| compound | space group | case | functional | remark | result | experiment |
|---|---|---|---|---|---|---|
| Rb2(N3)I | P4/mbm | electrons | r²SCAN with spin–orbit coupling | - | S at carrier concentration 1e+18 cm⁻³ and T = 600 K -587 μV/K; S at carrier concentration 1e+19 cm⁻³ and T = 600 K -391 μV/K; S at carrier concentration 1e+20 cm⁻³ and T = 600 K -207 μV/K; S at carrier concentration 1e+21 cm⁻³ and T = 600 K -70 μV/K | - |
| CrLiRb2I6 | C2/m, No. 12 | - | r²SCAN+U+rVV10 | without LO-TO splitting | top zone-centre optical mode 272 cm-1 | - |
| Al2GaPd5 | Pbam, No. 55 | - | r2SCAN | - | average atomic basin volume of palladium from Bader analysis 18.0 Å3; average atomic basin volume of gallium from Bader analysis 11.3 Å3; average atomic basin volume of aluminum from Bader analysis 6.9 Å3 | - |
| Co2MnW | P3m1, No. 156 | - | r2SCAN | - | density 11.93 g/cm^3; signed distance to the hull of all other phases (positive above) 200 meV/atom; atomization energy per atom 5.08 eV/atom; density of states at the Fermi level 0.93 per eV per atom | - |
| CuPd2La3 | P21/m, No. 11 | - | r2SCAN | - | electronic density of states at the Fermi level N(EF) 0.76 per eV per atom | - |
| Mg3O2Se | Cc, No. 9 | - | HSE06 | - | density 3.310 g/cm^3; mean distance to the closest neighbouring atom 2.066 angstrom; unit-cell parameter a 5.998 angstrom; b lattice parameter 10.84 angstrom; c-axis length 5.874 angstrom; ∠(a, c) of the conventional cell 104.9 deg | - |
| CuAuAl2Se4 | I-4 | at 1 GPa | LDA | - | computed direct gap Eg,dir 0.527 eV | - |
| La5ScIn6 | Immm | - | r2SCAN | - | C44 42.4 GPa; C55 4.4 GPa; C66 38.8 GPa | - |
| Ga6P2As3Sb | P3m1, No. 156 | - | r2SCAN | - | wavenumber of the lowest-lying optical phonon at the Brillouin zone centre (negative if imaginary) 37.53 cm-1; lattice thermal conductivity (κxx + κyy + κzz)/3 at 300 K 23.66 W/m-K; phonon thermal conductivity perpendicular to the c-axis at 300 K 27.96 W/m-K; isotopically pure lattice thermal conductivity κ_pure at 300 K, averaged over x, y and z 24.20 W/m-K | - |
| Cu2BaLiP2 | P-3m1, No. 164 | - | r2SCAN | - | mean interband ε″ (800–2500 nm) 11 | - |
| Y2P | Pnma, No. 62 | - | r2SCAN | - | small-sphere absorption in water over the 400–700 nm range 18 μm²/μm³; small-sphere absorption in water over the 700–1350 nm range 7.2 μm²/μm³ | - |
| Zr4GeP2 | P21/m, No. 11 | - | r2SCAN | - | unit-cell parameter a 3.738 angstrom; b lattice parameter 12.41 angstrom; c-axis length 6.290 angstrom | - |
| TiO2 | C2/m, No. 12 | same cell size and shape as ZrO2 | PBEsol | - | computed direct gap Eg,dir 2.100 eV | unstrained TiO2 (anatase, I41/amd): smallest direct gap = 3.5 eV |
| ordered Ca2Mg0.5Zn0.5Ga | R-3m, No. 166 | - | r2SCAN | - | occupation n_3d per Zn atom 10; mean energy of the filled zinc 3d states measured from the Fermi level -7.31 eV; occupation n_4s per Ga atom 1.6; mean energy of the filled gallium 4s states measured from the Fermi level -5.72 eV; occupation n_4p per Ga atom 3.6; mean energy of the filled gallium 4p states measured from the Fermi level -1.19 eV | - |
| MgBi2F12 | P-1, No. 2 | - | r²SCAN+rVV10 | - | exfoliation energy per unit area 20.4 meV/Å^2; energy cost per atom of exfoliating a layer 33 meV/atom; IE (monolayer) 11.06 eV | - |
| F-43m CdS(110) on F-43m CdSe(110) | - | - | r²SCAN+rVV10 with dielectric-dependent hybrid r²SCAN band edges | this method missed its lab check | conduction band step from CdSe to CdS 0.20 eV | - |
| IrAcLiO5 | C2/c, No. 15 | - | r2SCAN | - | mean Ir spin moment together with the spin it induces in its surroundings 2.7 μ_B | - |
| KMn(SeO4)2 | P-1 | - | r2SCAN | - | Néel transition temperature 6.1 K; mean-field ordering temperature 13 K; θCW -1.5 K; total magnon bandwidth W_mag 2.5 meV; maximum magnon velocity v_max 0.82 km s⁻¹ | - |
| ordered Mg0.5Zn0.5Te | Pmn21, No. 31 | p-type transport | HSE06 with spin–orbit coupling | - | S at carrier concentration 1e+18 cm⁻³ and T = 900 K 645 μV/K; S at carrier concentration 1e+19 cm⁻³ and T = 900 K 447 μV/K; S at carrier concentration 1e+20 cm⁻³ and T = 900 K 255 μV/K; S at carrier concentration 1e+21 cm⁻³ and T = 900 K 97 μV/K | - |
| Fe2Ba4S4I5 | I4/m, No. 87 | - | r²SCAN+rVV10 and HSE06 | - | maximum polar-mode LO frequency ωLO 387 cm-1 | - |
| Ru2Sm | Fd-3m, No. 227 | - | r2SCAN | - | samarium electric field gradient (Vzz) 0.00 ×10²¹ V/m²; ruthenium electric field gradient (Vzz) -2.92 ×10²¹ V/m²; quadrupole asymmetry parameter for ruthenium 0.00; magnitude of e²qQ/h at the Ru site 32.5 MHz; highest nuclear quadrupole resonance frequency of ruthenium 9.75 MHz | - |
| Fe0.51Co0.23B0.26 glass | - | - | r2SCAN | a learned potential made the glass | harmonic heat capacity at 500 K 0.516 J/(g K); harmonic heat capacity at 600 K 0.527 J/(g K) | - |
| scheelite-type VScO4 | - | - | r2SCAN | - | strongest IR peak position 717 cm-1; integrated intensity of the strongest infrared absorption band 3477 km/mol; total integrated IR intensity 8143 km/mol; maximum polar-mode LO frequency ωLO 914 cm-1 | - |
| CsHS3 | P21, No. 4 | - | r2SCAN | - | wavenumber of the lowest-lying optical phonon at the Brillouin zone centre (negative if imaginary) 23.82 cm-1; direction-averaged optical dielectric constant 3.374; directionally averaged long-wavelength refractive index 1.837 | - |